HSE06 predicts that orthorhombic GaZr6N4 (space group Cmcm) has a calculated VBM–CBM gap of 0.0 eV.

HSE06 gives monoclinic iron(III) niobate (space group P2/c) (under biaxial strain of +2% in the (001) plane) a calculated VBM–CBM gap of 3.2 eV. As measured, unstrained FeNbO4 (monoclinic, P2/c) has an optical gap of 2.04 eV (powder, diffuse reflectance).